Simulation summary

Task: estimate the r²SCAN result for tetragonal SrSiP2 in I-42d (remark: signs depend on the cell's orientation).
Answer: second-order non-linear optical coefficient d14 26.8 pm/V

Q: What does r²SCAN give for monoclinic Ag2SrSiSe2S2 in C2 (remark: signs depend on the cell's orientation)?
A: The second-order non-linear optical coefficient d22 is -9.93 pm/V, the second-order non-linear optical coefficient d16 is -5.25 pm/V, the second-order non-linear optical coefficient d23 is 3.47 pm/V and the second-order non-linear optical coefficient d14 is -1.70 pm/V.

Q: What does r²SCAN give for orthorhombic Mg2GeSiN4 in Pmn21 (remark: signs depend on the cell's orientation)?
A: The second-order non-linear optical coefficient d32 is 1.32 pm/V, the second-order non-linear optical coefficient d33 is -0.69 pm/V and the second-order non-linear optical coefficient d31 is -0.59 pm/V.

Q: What does r²SCAN give for tetragonal Ti7HfBa8O24 in I4mm (remark: signs depend on the cell's orientation)?
A: The second-order non-linear optical coefficient d31 is -8.67 pm/V and the second-order non-linear optical coefficient d33 is -7.91 pm/V.

Q: What does r²SCAN give for Ba3Sr3As4P2 in P-62m (remark: signs depend on the cell's orientation)?
A: The second-order non-linear optical coefficient d11 is -12.8 pm/V.

Task: estimate the r²SCAN result for tetragonal Cu2BiYO2S2 in P4mm (remark: signs depend on the cell's orientation).
Answer: second-order non-linear optical coefficient d31 45.4 pm/V and second-order non-linear optical coefficient d33 -41.6 pm/V

Task: estimate the r²SCAN result for CdSiN2 in Pna21 (remark: signs depend on the cell's orientation).
Answer: second-order non-linear optical coefficient d33 5.73 pm/V, second-order non-linear optical coefficient d32 -4.52 pm/V and second-order non-linear optical coefficient d31 0.35 pm/V

Q: What does r²SCAN give for rhombohedral SnP2S6 in R3 (remark: signs depend on the cell's orientation)?
A: The second-order non-linear optical coefficient d22 is 25.4 pm/V, the second-order non-linear optical coefficient d33 is -15.1 pm/V, the second-order non-linear optical coefficient d11 is 1.48 pm/V and the second-order non-linear optical coefficient d31 is 0.71 pm/V.

Task: estimate the r²SCAN result for Li8SiO6 in P63cm (remark: signs depend on the cell's orientation).
Answer: second-order non-linear optical coefficient d33 -0.77 pm/V and second-order non-linear optical coefficient d31 0.34 pm/V

Task: estimate the r²SCAN result for trigonal RbAg3CdC6N6 in P312 (remark: signs depend on the cell's orientation).
Answer: second-order non-linear optical coefficient d22 -0.14 pm/V

Q: What does r²SCAN give for rhombohedral Ca3SiO5 in R3m (remark: signs depend on the cell's orientation)?
A: The second-order non-linear optical coefficient d22 is -0.48 pm/V, the second-order non-linear optical coefficient d33 is 0.21 pm/V and the second-order non-linear optical coefficient d31 is -0.17 pm/V.